Simulation summary

[r2SCAN+rVV10] Br6CsHgPa (P-31c): mean atoms-in-molecules (AIM) basin volume for Cs = 42.5 Å³, mean atoms-in-molecules (AIM) basin volume for Hg = 45.3 Å³, mean atoms-in-molecules (AIM) basin volume for Pa = 18.9 Å³, mean atoms-in-molecules (AIM) basin volume for Br = 39.1 Å³
[r²SCAN] Pd2CuAg (R3m): mean atoms-in-molecules (AIM) basin volume for Pd = 15.9 Å³, mean atoms-in-molecules (AIM) basin volume for Cu = 11.7 Å³, mean atoms-in-molecules (AIM) basin volume for Ag = 15.4 Å³
[r²SCAN] Pd7ZnP2 (I4/mmm): mean atoms-in-molecules (AIM) basin volume for Pd = 16.0 Å³, mean atoms-in-molecules (AIM) basin volume for Zn = 11.7 Å³, mean atoms-in-molecules (AIM) basin volume for P = 12.6 Å³
[r²SCAN] CaNa2O12V4 (P4/nbm): mean atoms-in-molecules (AIM) basin volume for Na = 8.6 Å³, mean atoms-in-molecules (AIM) basin volume for Ca = 11.7 Å³, mean atoms-in-molecules (AIM) basin volume for V = 7.5 Å³, mean atoms-in-molecules (AIM) basin volume for O = 16.8 Å³
[r²SCAN] GeIrTe (P21/c): mean atoms-in-molecules (AIM) basin volume for Ge = 16.0 Å³, mean atoms-in-molecules (AIM) basin volume for Ir = 20.1 Å³, mean atoms-in-molecules (AIM) basin volume for Te = 24.7 Å³
[r²SCAN] FeNi3 (Pnma): mean atoms-in-molecules (AIM) basin volume for Fe = 10.3 Å³, mean atoms-in-molecules (AIM) basin volume for Ni = 11.0 Å³
[r²SCAN] IrO3Sr (Cmcm): mean atoms-in-molecules (AIM) basin volume for Sr = 14.6 Å³, mean atoms-in-molecules (AIM) basin volume for Ir = 12.6 Å³, mean atoms-in-molecules (AIM) basin volume for O = 11.4 Å³
[r2SCAN+U+rVV10] vacancy-ordered double perovskite Cs2CrI6 (Fm-3m): mean atoms-in-molecules (AIM) basin volume for Cs = 37.8 Å³, mean atoms-in-molecules (AIM) basin volume for Cr = 11.5 Å³, mean atoms-in-molecules (AIM) basin volume for I = 45.8 Å³
[r²SCAN] BaIn2Pd4Sn (R-3m): mean atoms-in-molecules (AIM) basin volume for Ba = 28.7 Å³, mean atoms-in-molecules (AIM) basin volume for Pd = 22.3 Å³, mean atoms-in-molecules (AIM) basin volume for In = 21.1 Å³, mean atoms-in-molecules (AIM) basin volume for Sn = 16.6 Å³
[r²SCAN] La3Au2Ge2 (C2/m): mean atoms-in-molecules (AIM) basin volume for La = 23.9 Å³, mean atoms-in-molecules (AIM) basin volume for Au = 26.9 Å³, mean atoms-in-molecules (AIM) basin volume for Ge = 29.7 Å³
[r2SCAN+U] Ba2NpRuO6 (Fm-3m): mean atoms-in-molecules (AIM) basin volume for Ba = 22.6 Å³, mean atoms-in-molecules (AIM) basin volume for Np = 15.3 Å³, mean atoms-in-molecules (AIM) basin volume for Ru = 10.7 Å³, mean atoms-in-molecules (AIM) basin volume for O = 12.8 Å³
[r²SCAN] AlCo4Fe2Si (R-3m): mean atoms-in-molecules (AIM) basin volume for Fe = 10.4 Å³, mean atoms-in-molecules (AIM) basin volume for Co = 12.8 Å³, mean atoms-in-molecules (AIM) basin volume for Al = 5.2 Å³, mean atoms-in-molecules (AIM) basin volume for Si = 11.8 Å³
[r²SCAN] ordered Ni3Ge0.5Si0.5 (P4/mmm): mean atoms-in-molecules (AIM) basin volume for Ni = 10.5 Å³, mean atoms-in-molecules (AIM) basin volume for Ge = 12.2 Å³, mean atoms-in-molecules (AIM) basin volume for Si = 10.7 Å³
[r²SCAN] IrNbPtRu (Pmmm): mean atoms-in-molecules (AIM) basin volume for Nb = 11.4 Å³, mean atoms-in-molecules (AIM) basin volume for Ru = 14.5 Å³, mean atoms-in-molecules (AIM) basin volume for Ir = 16.8 Å³, mean atoms-in-molecules (AIM) basin volume for Pt = 16.9 Å³
[r²SCAN] Au2C3N3Ti8 (P-3m1): mean atoms-in-molecules (AIM) basin volume for Ti = 8.5 Å³, mean atoms-in-molecules (AIM) basin volume for Au = 23.3 Å³, mean atoms-in-molecules (AIM) basin volume for C = 12.5 Å³, mean atoms-in-molecules (AIM) basin volume for N = 11.5 Å³
[r²SCAN] Ca2Ag5 (Ibam): mean atoms-in-molecules (AIM) basin volume for Ca = 14.6 Å³, mean atoms-in-molecules (AIM) basin volume for Ag = 24.6 Å³
[r2SCAN+rVV10] AgCd2GaTe4 (I-42m): mean atoms-in-molecules (AIM) basin volume for Ag = 25.7 Å³, mean atoms-in-molecules (AIM) basin volume for Cd = 24.3 Å³, mean atoms-in-molecules (AIM) basin volume for Ga = 18.1 Å³, mean atoms-in-molecules (AIM) basin volume for Te = 41.6 Å³
[r²SCAN] Ba3In4Pd4 (I-43m): mean atoms-in-molecules (AIM) basin volume for Ba = 29.1 Å³, mean atoms-in-molecules (AIM) basin volume for Pd = 24.0 Å³, mean atoms-in-molecules (AIM) basin volume for In = 28.3 Å³
[r2SCAN+U] BrH2O2Pu (P21/m): mean atoms-in-molecules (AIM) basin volume for Pu = 18.3 Å³, mean atoms-in-molecules (AIM) basin volume for O = 13.2 Å³, mean atoms-in-molecules (AIM) basin volume for H = 2.4 Å³, mean atoms-in-molecules (AIM) basin volume for Br = 31.6 Å³
[r²SCAN] CoGa4LaRh2 (R-3m): mean atoms-in-molecules (AIM) basin volume for La = 23.6 Å³, mean atoms-in-molecules (AIM) basin volume for Co = 11.8 Å³, mean atoms-in-molecules (AIM) basin volume for Rh = 20.0 Å³, mean atoms-in-molecules (AIM) basin volume for Ga = 15.0 Å³
[r²SCAN] Ag3InY4 (R-3m): mean atoms-in-molecules (AIM) basin volume for Y = 17.5 Å³, mean atoms-in-molecules (AIM) basin volume for Ag = 30.8 Å³, mean atoms-in-molecules (AIM) basin volume for In = 34.3 Å³
[r²SCAN] Nb3RuTa6 (P21/m): mean atoms-in-molecules (AIM) basin volume for Ta = 17.5 Å³, mean atoms-in-molecules (AIM) basin volume for Nb = 16.7 Å³, mean atoms-in-molecules (AIM) basin volume for Ru = 19.8 Å³
[r²SCAN] BRh2Zn2 (P4/mbm): mean atoms-in-molecules (AIM) basin volume for Rh = 15.9 Å³, mean atoms-in-molecules (AIM) basin volume for Zn = 12.1 Å³, mean atoms-in-molecules (AIM) basin volume for B = 8.8 Å³
[r²SCAN] SrCa7 (Fm-3m): mean atoms-in-molecules (AIM) basin volume for Sr = 32.3 Å³, mean atoms-in-molecules (AIM) basin volume for Ca = 44.9 Å³